Compound & Symmetry & System & Functional & Result \\
\hline
W₂Mo₂S₅Se₃ & Cm & isolated sheet, 2-layer slab & PBE+D3(BJ) & energy of cleavage 0.57 J m⁻² \\
Zr₅CuSb₃ & P6₃/mcm & - & r2SCAN & average volume per atom 20.8 Å³ per atom \\